First-principles data

Calculations on BaAg2Cl6 [Immm] with r²SCAN+rVV10 yield an average Bader charge of Ag of 0.82 e, an average Bader charge of Ba of 1.64 e and an average Bader charge of Cl of -0.55 e.
With r²SCAN+U, we obtain for MgCr₂(PO₄)₂ [P1̄, triclinic] an average Bader charge of Mg of 1.79 e, an average Bader charge of Cr of 1.51 e, an average Bader charge of P of 3.88 e and an average Bader charge of O of -1.57 e.
With r²SCAN+rVV10, we obtain for C5H4ClNO3S [P21/c] an average Bader charge of C of 0.23 e, an average Bader charge of H of 0.27 e, an average Bader charge of O of -1.40 e, an average Bader charge of N of -1.36 e, an average Bader charge of S of 3.50 e and an average Bader charge of Cl of -0.15 e.
Calculations on Er₂MgSe₄ spinel with r²SCAN+rVV10 yield an average Bader charge of Er of 1.91 e, an average Bader charge of Mg of 1.66 e and an average Bader charge of Se of -1.37 e.